DFT results

Ru2InSn in Fm-3m; r2SCAN; states at the Fermi level per eV per atom of its element (Ru 4d): 0.46; states at the Fermi level per eV per atom of its element (In 5s): 0.033; states at the Fermi level per eV per atom of its element (In 5p): 0.10; states at the Fermi level per eV per atom of its element (Sn 5s): 0.036; states at the Fermi level per eV per atom of its element (Sn 5p): 0.092
monoclinic CoCr2Te4 in C2/m; r2SCAN; states at the Fermi level per eV per atom of its element (Co 3d): 0.49; states at the Fermi level per eV per atom of its element (Cr 3d): 0.17; states at the Fermi level per eV per atom of its element (Te 5s): 0.012; states at the Fermi level per eV per atom of its element (Te 5p): 0.30